## ZrTi2NiPd3As4 in Pm
r²SCAN results
Ni NQCC (absolute value): 14.7 MHz
position of the highest-frequency peak in the nickel NQR spectrum: 7.39 MHz

## monoclinic AlWO4 in C2/m, No. 12, at 300 K
r²SCAN+U results
lattice contribution to the thermal conductivity parallel to a: 25 W/m-K
lattice thermal conductivity along the b axis: 44 W/m-K
lattice thermal conductivity κl in the c direction: 27 W/m-K

## Ni2PdCu in P4/mmm
r²SCAN + SOC results
anisotropy constant K: -0.95 MJ/m³
magnetocrystalline energy: -0.14 meV per magnetic atom
net spin magnetization: 0.40 T

## tetragonal Ba2Ag3In4Ga in P-4m2, No. 115
r²SCAN results
real permittivity ε′ at 633 nm: -12
imaginary permittivity ε″ at 633 nm: 13

## tetragonal La3ZnIn2 in P4/mmm, No. 123, (110) surface, 10.6 Å film
WC results
WF: 2.34 eV

## Mg5AgSn4 in P4/mmm
r²SCAN results
mean net atomic charge of Mg from Bader analysis: 1.48 e
mean net atomic charge of Ag from Bader analysis: -1.81 e
mean net atomic charge of Sn from Bader analysis: -1.40 e

## tetragonal BaCoAm2S5 in I4/mcm, No. 140
r²SCAN results
μ0M: 0.52 T
spin polarization at EF: 100 %

## MgHg2CdTe4 in I-42m
r²SCAN and r²SCAN+rVV10 results
remark: signs depend on the cell's orientation
linear electrooptic coefficient r41 (electronic only): -7.28 pm/V
linear electrooptic coefficient r63 (electronic only): -7.01 pm/V

## cubic Hf4N in Pm-3m, No. 221, -0.75% uniaxial strain along [001]
PET-OMat-S (machine-learned potential) results
wavenumber of the lowest-lying optical phonon at the Brillouin zone centre (negative if imaginary): 105.2 cm-1

## Ge4Te3Se in P2/c
derived from HSE06 and from an estimate of the branch point (r²SCAN+rVV10) results
EBP − E_CBM (shifted): -0.95 eV

## monoclinic RbBe2P3O10 in C2/c, No. 15
r²SCAN results
stiffness coefficient c46: -3.2 GPa

## cubic BaFeGa3 in Pm-3m, No. 221
r²SCAN results
Im ε_inter at ħω = 0.5 eV: 11
Im ε_inter at ħω = 0.75 eV: 9.2
Im ε_inter at ħω = 1 eV: 22
Im ε_inter at ħω = 1.25 eV: 18
Im ε_inter at ħω = 1.5 eV: 25
Im ε_inter at ħω = 2 eV: 26